## CoRh (No. 187)
DFT (PBE) results
cell volume V: 25.71 Å³
number of atoms in the cell: 2

## Sb2Se2Te (R-3m)
PBE+D3(BJ) results
cell volume V (hexagonal axes): 417.8 Å³
number of formula units Z: 3

## Ga₆As₂PSb₃ (No. 157)
DFT-LDA results
cell volume V: 296.7 Å³
number of formula units Z: 1

## Sn₂GeAs₄ (No. 11)
DFT (PBE) results
cell volume V: 442.4 Å³
number of formula units Z: 2

## NaLaZr2O6 (Fm-3m)
r2SCAN meta-GGA results
cell volume V (Z = 4): 559.2 Å³
volume per atom: 13.98 Å³

## CoNi2 (Immm)
r2SCAN meta-GGA results
cell volume V (Z = 2): 63.36 Å³

## AgS (No. 12)
r2SCAN meta-GGA results
cell volume V: 156.0 Å³
number of formula units Z: 4
volume per atom: 19.50 Å³

## Ruddlesden–Popper Ti₂Sr₃O₇ (No. 139)
r2SCAN meta-GGA results
cell volume V (24 atoms): 309.8 Å³

## Cd₂Mg₂SeTe₃ (No. 8)
DFT (PBEsol) results
cell volume V (16 atoms): 509.5 Å³

## CoW (No. 221)
EAM (force field) results
remark: not the ground state
cell volume V: 27.52 Å³
number of atoms in the cell: 2
volume per atom: 13.76 Å³

## NbTa₂HfC₄ (No. 123)
DFT (PBEsol) results
cell volume V: 89.92 Å³
number of atoms in the cell: 8

## ZnBaGe (No. 194)
r2SCAN meta-GGA results
cell volume V (6 atoms): 165.8 Å³

## Cd₅Ca (No. 191)
r2SCAN meta-GGA results
cell volume V (6 atoms): 143.8 Å³

## AlMg₆S₈ (No. 225)
r2SCAN meta-GGA results
cell volume V: 1101 Å³
number of atoms in the cell: 60

## GaInPSb (No. 160)
PET-OMat-S (machine-learned potential) results
cell volume V (hexagonal axes): 341.0 Å³
number of formula units Z: 3
volume per atom: 28.42 Å³

## ZnNi₃Si₂ (No. 191)
AM05 results
cell volume V (6 atoms): 76.55 Å³
volume per atom: 12.76 Å³